Computed values

At the r2SCAN+D4 level, trigonal Ge2As2Te5 in #164 shows a heat of formation of 0.0 eV atom⁻¹.
According to r2SCAN+rVV10 with HSE06 band edges, Al substituting for Zn (Al_Zn) in tetragonal ordered Cd0.5Zn0.5Te in #122 (in the growth that favours it most) has a defect formation energy ΔHD,q (q = +1, EF = EV) of -0.94 eV, a defect formation energy ΔHD,q (q = 0, EF = EV) of 0.93 eV and a defect formation energy ΔHD,q (q = -1, EF = EV) of 3.42 eV.
At the r2SCAN + SOC level, holes in β-HfMo2O8 in C2/c shows a peak τ-scaled power factor σS²/τ at 300 K of 14 ×10¹⁰ W/(m K² s), a peak τ-scaled power factor σS²/τ at 600 K of 18 ×10¹⁰ W/(m K² s) and a peak τ-scaled power factor σS²/τ at 900 K of 18 ×10¹⁰ W/(m K² s).
According to r2SCAN+rVV10 shifted to the HSE06 gap, chalcopyrite SnCdP2 in #122 has a zero-frequency electronic refractive index of 3.16, an electronic dielectric constant of 9.99, a refractive index at 589 nm of 3.70, a zero-frequency electronic birefringence Δn(0) of 0.017, a birefringence at 589 nm of 0.026 and an E_onset (direct absorption, α = 1/μm) of 1.32 eV. When it is measured, the refractive index is 3.1 (chalcopyrite, at 1600 nm) and the electronic permittivity is 10 (chalcopyrite).
At the r²SCAN level, monoclinic Y6N5 in #12 shows an rms displacement of Y along the a axis at 298 K of 0.061 Å, a root mean square displacement (RMSD) of Y along the crystallographic b axis at 298 K of 0.060 Å, a r.m.s. amplitude of thermal vibration of Y along the c-axis at T = 298 K of 0.060 Å, an rms displacement of N along the a axis at 298 K of 0.072 Å, a root mean square displacement (RMSD) of N along the crystallographic b axis at 298 K of 0.072 Å and a r.m.s. amplitude of thermal vibration of N along the c-axis at T = 298 K of 0.072 Å.
At the r²SCAN level, monoclinic Bi2Ga4In5 in #12 shows an indium 5s occupation number per atom of 1.3, a barycentre of the filled part of the In 5s band referenced to the Fermi energy of -4.59 eV, an indium 5p occupation number per atom of 1.6, a gallium 4s occupation number per atom of 1.2, a barycentre of the filled part of the Ga 4s band referenced to the Fermi energy of -5.98 eV and a gallium 4p occupation number per atom of 2.0.
According to r2SCAN+U, rhombohedral FeMg2AsO6 in #146 (at 600 K) has a median free path ℓ of the phonons that carry heat of 19 nm, a median group velocity vg of the heat carriers of 4.4 km s⁻¹ and a τ_median of heat-conducting phonons of 3.8 ps.
According to HSE06 + SOC, hole-type charge carriers in cubic LiSbF4 in #198 (remark: The holes are so heavy that they may hop rather than move in bands, which the calculation assumes) has a Seebeck coefficient α for a doping density of 1e+18/cm³ at 900 K of 845 uV/K, a Seebeck coefficient α for a doping density of 1e+19/cm³ at 900 K of 646 uV/K, a Seebeck coefficient α for a doping density of 1e+20/cm³ at 900 K of 448 uV/K and a Seebeck coefficient α for a doping density of 1e+21/cm³ at 900 K of 246 uV/K.
According to r²SCAN, orthorhombic PuCuSr2S5 in #36 has a centre of gravity of the occupied S 3p states with respect to the top of the valence band of -2.19 eV.
According to GGA-PBEsol, a (1 1 0) slab of monoclinic Bi5Ga2Ba5 in #12 (9.0 Å film) has a surface energy σ of 0.5 J/m2.
At the HSE level, Na3TcCl7 in Cm shows a calculated band gap of 3.2 eV.
At the r²SCAN level, tetragonal Zn4Cu5V in #123 shows a volume dependence of the magnetic moment, ∂ln m/∂ln V of 1.85 and a bulk modulus of 135 GPa.